crystal; space group; case; functional; remark; result; expt.
BaSc2TeSe2S; Cmcm; -; DFT-r2SCAN; -; computed electronic band gap 0.98 eV; -
Sr8Cu2Au; C2/m; -; DFT-r2SCAN; -; density of states at the Fermi energy including spin-orbit interaction 0.75 per eV per atom; -
Pd2AuTl; P42/mmc; at 4 GPa; r2SCAN+rVV10; -; density of states N(E) averaged over approximately EF ± 0.4 eV 0.341 states/eV per atom; -
Rh5Zn4Ga; P4/mmm; -; DFT-r2SCAN; -; "rigidity modulus 89.5 GPa; Young's modulus E 234 GPa; transverse contraction ratio 0.31; density 10.5 g/cc; hydrostatic bulk modulus 200 GPa; universal anisotropy 0.38"; -
U2CoS5; C2/c; +4.5% biaxial strain in the (001) plane, other dimensions held; DFT-r2SCAN; -; "density of states N(E) averaged over approximately EF ± 0.4 eV 0.521 states/eV per atom; spin polarization near EF 87.34 %; largest atomic spin magnetic moment 1.967 Bohr magnetons"; -
Sr4FeSbO8; Cmmm; -; r2SCAN+U; -; net magnetic moment μ 0.00 Bohr magnetons per atom; -
InGa2Sb3; I-4m2; 1 GPa; DFT-HSE06; -; computed minimum direct energy gap 0.618 eV; -
KYNb6F18; R3; -; DFT-r2SCAN; -; "3p-projected electron count per K site in the occupied bands 6.0; K 3p-band center vs. VBM (occupied states) -14.12 eV; 4d-projected electron count per Y site in the occupied bands 0.9; Y 4d-band center vs. VBM (occupied states) -6.74 eV; 4d-projected electron count per Nb site in the occupied bands 3.2; Nb 4d-band center vs. VBM (occupied states) -3.37 eV"; -
zirconium(IV) fluoride; P-1; -; DFT-r2SCAN; -; "me* (18° from [111]) 1.6 m_0; electron effective mass at 18° from the normal to the ab plane 1.9 m_0; electron mass in a direction 20° away from the perpendicular to the b–c plane 3.2 m_0"; -
Ta2Sn; I4/mmm; (1 1 0) surface plane, thickness t = 10.0 Å; DFT-HSE06; -; workfunction 4.44 eV; -
C3H9Br2ITe; C2/c; -; AM05; -; computed minimum direct energy gap 2.162 eV; -
Sc4CN; P2/m; -; DFT-r2SCAN; -; computed electronic band gap 0.00 eV; -
Ba5Bi2O2; P4/mmm; -; r2SCAN + SOC; The undoped crystal's own electrons and holes change the coefficient by 10 μV/K or more up to 10¹⁸ per cm³ at 300 K, up to 10¹⁹ at 600 K and up to 10¹⁹ at 900 K, and the second set's often at heavier doping and lower temperature too. Those values hang on the gap, and on giving electrons and holes the same relaxation time. r2SCAN usually makes a gap too narrow. HSE06 gives these bands a gap of 0.16 eV; "thermopower of the undoped material at 300 K assuming DOS-proportional scattering 44 μV K⁻¹; thermopower of the undoped material at 600 K assuming DOS-proportional scattering 36 μV K⁻¹; thermopower of the undoped material at 900 K assuming DOS-proportional scattering 23 μV K⁻¹"; -
GaAlN2; R-3m; at 3 GPa; PET-OMAD-S (machine-learned potential); -; "lowest q = 0 optical phonon frequency ν_opt (minus sign if imaginary) 140.6 cm-1; mean phonon thermal conductivity κph at a temperature of 300 K 13.75 W m-1 K-1; 300 K lattice thermal conductivity (LTC) transverse to the c axis 15.60 W m-1 K-1; lattice thermal conductivity κL along c at 300 K 10.04 W m-1 K-1; direction-averaged lattice contribution to the thermal conductivity at 300 K with every element isotopically pure 13.82 W m-1 K-1"; -
Hf4Zn3In; Pmmm; -; DFT-r2SCAN; -; "Hf–Zn nearest-neighbor distance 2.87 Å; Hf–In nearest-neighbor distance 2.94 Å"; -
CsRb2Mn3Cl9; R-3m; -; r2SCAN + SOC; -; "anisotropy constant K -0.11 MJ/m³; E_MAE -0.093 meV per magnetic atom"; -
InPbGaF6; P312; -; HSE06+BSE; -; median ħω of optical transitions 5.505 eV; -
CrS2; R3m; -; HSE06+D3; -; computed electronic band gap 1.29 eV; -
Na2(NH3)2B12H12; P-3m1; n-type carriers; HSE06 + SOC; -; "Seebeck coefficient S at T = 300 K and doping concentration 1e+18 cm⁻³ -401 μV K⁻¹; Seebeck coefficient S at T = 300 K and doping concentration 1e+19 cm⁻³ -211 μV K⁻¹; Seebeck coefficient S at T = 300 K and doping concentration 1e+20 cm⁻³ -67 μV K⁻¹"; -
VW; P21/m; -; DFT-r2SCAN; -; "average Bader charge of V 0.64 e; average Bader charge of W -0.64 e"; -
Ag3VO4; Pnma; -; DFT-r2SCAN; -; computed electronic band gap 1.25 eV; -
Sb2AsS2; -; neutral As vacancy defect (Vac_As) in a sheet, calculated in a cell of 30 atoms; DFT-r2SCAN; -; workfunction 4.12 eV; -
TlHIF7; P-1; -; DFT-r2SCAN; -; "I-site Vzz -36.1 ×10²¹ V/m²; EFG asymmetry parameter η at the I site 0.04; magnitude of e²qQ/h at the I site 600 MHz; highest nuclear quadrupole resonance frequency of iodine 180 MHz"; -
Fe9Co7; Pm-3m; interstitial Ga atom (Ga_i); DFT-r2SCAN; -; "V(host + one Ga atom) − V(host) 22.5 Å³; total magnetic moment of the cell with one extra Ga atom relative to the pristine cell -1.21 Bohr magnetons"; -
Bi2OS2; Ibam; -; r2SCAN+rVV10; -; "bulk/shear modulus ratio 2.46; speed of sound (longitudinal) 3.21 km s⁻¹; transverse speed of sound 1.65 km s⁻¹; mean acoustic wave velocity 1.85 km s⁻¹; Debye characteristic temperature 197 K; minimal lattice thermal conductivity (k_min) 0.47 W m-1 K-1"; -
Ba2Pd3Sn; R-3m; -; DFT-r2SCAN; -; "plasma frequency 3.61 eV; rms electron group velocity at EF 4.04 ×10⁵ m/s; ρλ 16.8 ×10⁻¹⁶ Ω m²; ωp,min 3.23 eV; maximum Drude plasma frequency 4.27 eV; ρ × λ (best axis) 11.9 ×10⁻¹⁶ Ω m²"; -
PbTa2V2O11; R-3m; -; DFT-r2SCAN; has imaginary modes; "electronic part of the relative permittivity (εel) 4.50; real part of the refractive index 2.12; linear birefringence 0.094; below-gap reflectance 0.129; electronic part of the polarisability (αel) 31.0 Å³ per formula unit; highest longitudinal-optic (LO) polar mode frequency 1055 cm-1"; -
mercury(II) selenide; Pnma; -; r2SCAN+rVV10; -; B0 25 GPa; HgSe (zincblende, F-43m): bulk modulus 50 GPa
Ni6Rh5Cu; Cmmm; -; DFT-r2SCAN; -; volume 12.2 Å³/atom; -
Mg2NiRh2PdZn2; P-4m2; -; DFT-r2SCAN; -; volume 13.7 Å³/atom; -
amorphous Si76P24 oxide; -; -; r2SCAN+rVV10; a learned potential made the glass; "optical dielectric constant 2.22; εs 4.36"; -
C6H4O4N2·H2O; P-1; (-1 1 1) surface plane; r2SCAN+rVV10; -; surface energy per unit area 0.22 J/m²; -